Calculated properties

Calculations on Pd2ZrAl [R-3m] with r2SCAN meta-GGA yield a R at λ = 450 nm of 38 %, a R at λ = 550 nm of 40 %, a R at λ = 633 nm of 42 % and a R at λ = 650 nm of 43 %.
Calculations on tetragonal Sr₂ScPd₄Sb₃ [P4̄m2] with r2SCAN meta-GGA yield a R at λ = 450 nm of 39 %, a R at λ = 550 nm of 42 %, a R at λ = 633 nm of 45 % and a R at λ = 650 nm of 45 %.
Calculations on orthorhombic CaRuIn₄ [Pmma] with r2SCAN meta-GGA yield a R at λ = 450 nm of 55 %, a R at λ = 550 nm of 57 %, a R at λ = 633 nm of 55 % and a R at λ = 650 nm of 56 %.
With r2SCAN meta-GGA, we obtain for hexagonal SrMgCu [P6̄2m] a R at λ = 450 nm of 53 %, a R at λ = 550 nm of 68 %, a R at λ = 633 nm of 73 % and a R at λ = 650 nm of 74 %.
With r2SCAN meta-GGA, we obtain for Sc5Rh3 [P63/mcm] a R at λ = 450 nm of 51 %, a R at λ = 550 nm of 47 %, a R at λ = 633 nm of 53 % and a R at λ = 650 nm of 54 %.
With r2SCAN meta-GGA, we obtain for orthorhombic NbRuRhPd [Pmmm] a R at λ = 450 nm of 65 %, a R at λ = 550 nm of 66 %, a R at λ = 633 nm of 67 % and a R at λ = 650 nm of 68 %.
With r2SCAN meta-GGA, we obtain for hexagonal Y₄C₂TeS [P6̄m2] a R at λ = 450 nm of 31 %, a R at λ = 550 nm of 33 %, a R at λ = 633 nm of 32 % and a R at λ = 650 nm of 32 %.
Calculations on tetragonal CeGdAs [I4/mmm] with r2SCAN meta-GGA yield a R at λ = 450 nm of 45 %, a R at λ = 550 nm of 43 %, a R at λ = 633 nm of 45 % and a R at λ = 650 nm of 45 %.
With r2SCAN meta-GGA, we obtain for tetragonal Sc₃Ru₄Ga [P4/mmm] a R at λ = 450 nm of 44 %, a R at λ = 550 nm of 37 %, a R at λ = 633 nm of 40 % and a R at λ = 650 nm of 42 %.
With r2SCAN meta-GGA, we obtain for tetragonal ZrZnAl₂ [P4/mmm] a R at λ = 450 nm of 52 %, a R at λ = 550 nm of 51 %, a R at λ = 633 nm of 48 % and a R at λ = 650 nm of 47 %.
Calculations on Mg2Zn2Ga3 [C2/m] with r2SCAN meta-GGA yield a R at λ = 450 nm of 81 %, a R at λ = 550 nm of 80 %, a R at λ = 633 nm of 79 % and a R at λ = 650 nm of 79 %.
Calculations on ZrNb2Mo [Immm] with r2SCAN meta-GGA yield a R at λ = 450 nm of 54 %, a R at λ = 550 nm of 57 %, a R at λ = 633 nm of 61 % and a R at λ = 650 nm of 61 %.
With r2SCAN meta-GGA, we obtain for tetragonal La₂Pd₄Ge₃As [P4mm] a R at λ = 450 nm of 39 %, a R at λ = 550 nm of 46 %, a R at λ = 633 nm of 44 % and a R at λ = 650 nm of 44 %.
With r2SCAN meta-GGA, we obtain for Y4Ni2GaGe4 [C2/m] a R at λ = 450 nm of 47 %, a R at λ = 550 nm of 52 %, a R at λ = 633 nm of 51 % and a R at λ = 650 nm of 51 %.
With r2SCAN+rVV10, we obtain for AgRh4Te8 [F-43m] a R at λ = 450 nm of 47 %, a R at λ = 550 nm of 43 %, a R at λ = 633 nm of 44 % and a R at λ = 650 nm of 44 %.
With r2SCAN meta-GGA, we obtain for tetragonal Nb₂VPd [P4/mmm] a R at λ = 450 nm of 57 %, a R at λ = 550 nm of 67 %, a R at λ = 633 nm of 65 % and a R at λ = 650 nm of 65 %.
Calculations on Sr2ZnAl2 [Immm] with r2SCAN meta-GGA yield a R at λ = 450 nm of 58 %, a R at λ = 550 nm of 62 %, a R at λ = 633 nm of 61 % and a R at λ = 650 nm of 61 %.
With r2SCAN meta-GGA, we obtain for monoclinic MgZr₃P₄ [P2/c] a R at λ = 450 nm of 35 %, a R at λ = 550 nm of 40 %, a R at λ = 633 nm of 39 % and a R at λ = 650 nm of 39 %.
Calculations on tetragonal Sr₂Rh₃PdSb₄ [P4̄m2] with r2SCAN meta-GGA yield a R at λ = 450 nm of 33 %, a R at λ = 550 nm of 46 %, a R at λ = 633 nm of 51 % and a R at λ = 650 nm of 53 %.
With r2SCAN+rVV10, we obtain for rhombohedral La₈P₃OTe₄ [R3̄m] a R at λ = 450 nm of 26 %, a R at λ = 550 nm of 24 %, a R at λ = 633 nm of 17 % and a R at λ = 650 nm of 16 %.
Calculations on tetragonal Mg₅Zn₃ [I4/mmm] with r2SCAN meta-GGA yield a R at λ = 450 nm of 88 %, a R at λ = 550 nm of 87 %, a R at λ = 633 nm of 87 % and a R at λ = 650 nm of 87 %.
With r2SCAN meta-GGA, we obtain for tetragonal MgZr₆Zn [P4/mmm] a R at λ = 450 nm of 51 %, a R at λ = 550 nm of 57 %, a R at λ = 633 nm of 62 % and a R at λ = 650 nm of 63 %.
Calculations on cubic ScFeNiAl [F4̄3m] with r2SCAN meta-GGA yield a R at λ = 450 nm of 45 %, a R at λ = 550 nm of 46 %, a R at λ = 633 nm of 54 % and a R at λ = 650 nm of 54 %.
Calculations on tetragonal Ti₅GaSb₂ [I4/mcm] with r2SCAN meta-GGA yield a R at λ = 450 nm of 42 %, a R at λ = 550 nm of 44 %, a R at λ = 633 nm of 47 % and a R at λ = 650 nm of 48 %.